r2SCAN shifted to the HSE06 gap gives CsNa2Cl3·2H2O (C2/c) a RI at 589 nm (5° from the c axis) of 1.57, a refractive index for 589 nm light polarised parallel to the b-axis of 1.59 and a refractive index at 589 nm nearly normal to the bc plane of 1.60.

r2SCAN+rVV10 predicts that TaKOBr4 (C2) has a calculated min. direct gap of 2.54 eV and a calculated band gap with SOC of 2.38 eV.

r2SCAN with HSE06 band edges predicts that N replacing O in Li4SeO5 (C2/c) (on the 4e position, fractional coordinates 0, 0.37, 0.25) has a ZPL for capture of a valence-band hole (initial charge state -1) of 2.75 eV, a dFC (hole capture, initial charge state -1) of 1.24 eV, an average phonon energy ⟨ħω⟩ for hole trapping at a defect of charge -1 of 67 meV, a lower bound on the Huang–Rhys factor S for hole capture in charge state -1 of 18.5, a crossing-point barrier for nonradiative multiphonon hole capture by the center in charge state -1 of 0.46 eV and a peak photon energy emitted if hole capture by the -1 charge state is radiative of 1.51 eV.

r2SCAN+rVV10 predicts that tin-119 Mössbauer spectra of SnY2Te (I41/amd) has an isomer shift (IS) at the Sn site relative to CaSnO3 or SnO2 of 1.87 mm/s, an electric quadrupole splitting at the tin nucleus of 0.21 mm/s, a tin electric field gradient (Vzz) of -2.58 ×10²¹ V/m² and a Sn-site field-gradient asymmetry parameter of 0.00.